Computed values

[harmonic phonons (r2SCAN+U+rVV10, with PBEsol+U's Born charges)] Ba8Y4CuMo3O24 (space group I4/mmm): softest zone-centre optic mode frequency (r²SCAN+U, negative when imaginary) = -64 1/cm, r2SCAN+U wavenumber of the highest optical mode at Γ excluding the non-analytical term = 847 1/cm, lowest phonon frequency at cell-doubling wave vectors (r2SCAN+U, negative if imaginary) = -60 1/cm, frequency of the most unstable phonon mode from r²SCAN+U (negative, or 0 if all modes are stable) = -64 1/cm, maximum phonon frequency ω_max calculated with r²SCAN+U = 847 1/cm